DFT results

[GGA-PBEsol] TiHg (P4/nmm) (remark: doubtful): density of states within about 0.2 eV of the Fermi energy = 0.802 states/eV per atom, average Fermi velocity = 3.459 10⁵ m/s
[r²SCAN+rVV10] rhombohedral Sn3As2Te2S4 (R-3m): distance to the convex hull = 87 meV/atom, E_coh = 3.33 eV atom⁻¹, density ρ = 5.42 g/cm³, ΔH_f (incl. SOC) = -0.243 eV atom⁻¹
[r²SCAN+rVV10] monoclinic Au3CuNbAs3 (Cm): density ρ = 11.39 g/cm³, decomposition energy (negative if stable) = 50 meV/atom, E_coh = 4.15 eV atom⁻¹, electronic density of states at the Fermi level N(E_F) = 0.19 per eV per atom
[LDA] Sr2ZnO3 (P-3m1), on the lattice of Ca2ZnO3: bulk modulus B_0 = 239 GPa
[r²SCAN+rVV10] orthorhombic Ba4Te3Se (Pmmm): m_e*[010] = 0.40 m_0, electron effective mass m_e* along the a direction = 0.40 m_0, effective electron mass in the c direction = 0.41 m_0
[LDA] trigonal CdAs2 (P-3m1): density of states within about 0.4 eV of the Fermi energy = 0.373 states/eV per atom
[r²SCAN] trigonal Sn2HfRa3O9 (P-3m1): nearest-neighbour bond length d(Sn–O) = 2.09 Å, nearest-neighbour bond length d(Hf–O) = 2.10 Å, nearest-neighbour bond length d(Ra–O) = 2.95 Å
[r²SCAN] monoclinic Ir2RhCo (C2/m): elastic tensor component C11 = 576 GPa, elastic tensor component C12 = 135 GPa, elastic tensor component C13 = 173 GPa, elastic tensor component C22 = 600 GPa, elastic tensor component C23 = 188 GPa, elastic tensor component C33 = 535 GPa
[r²SCAN] orthorhombic Co4Ti3Ge2Si2 (Immm): electric field gradient V_zz at Co = -3.17 ×10²¹ V/m², asymmetry parameter η of the Co EFG tensor = 0.66, Co quadrupolar coupling constant C_Q (absolute value) = 32.2 MHz, highest pure quadrupole resonance frequency of cobalt = 6.59 MHz, electric field gradient V_zz at Ge = 7.78 ×10²¹ V/m², asymmetry parameter η of the Ge EFG tensor = 0.89
[r²SCAN] BaIr2P2 (P3221): r2SCAN E_g w/o SOC = 0.24 eV
[r²SCAN] Mg3TiPd4 (P4/mmm): E_f = -0.67 eV atom⁻¹
[PET-MAD-S 1.6 (machine-learned potential)] V4MoIr5 (P4/mmm), (110) surface, 3.9 Å film: E_surf = 2.95 J/m2
[r²SCAN+U+rVV10] monoclinic Mn2Cl3F (C2/m): in-plane electron effective mass = 1.7 m_0, n-type DOS effective mass = 7.0 m_0, effective conduction band density of states (300 K) = 4.6e+20 cm^-3, energy of the next same-spin conduction band above the lowest conduction band = 0.35 eV, hole effective mass m_p* = 2.5 m_0, in-plane hole effective mass = 1.7 m_0
[r²SCAN] CaPdO3 (P21/m): nearest-neighbour bond length d(Pd–O) = 1.96 Å, nearest-neighbour bond length d(Ca–O) = 2.29 Å
[HSE12] rhombohedral RhKSe2 (R3m), biaxially strained by +1.5% in the (0001) plane: calculated lowest direct bandgap = 2.215 eV, energy difference ΔE with respect to the unstrained lattice = 4.515 meV/atom, average in-plane normal stress (+ tensile, − compressive) = 2.086 GPa
[r²SCAN+rVV10] ZrC(100) (Fm-3m) grown on Cr5B3(001) (I4/mcm): separation work = 4.16 J/m2, smallest cross-interface atomic separation = 2.09 Å, contact potential = -0.281 eV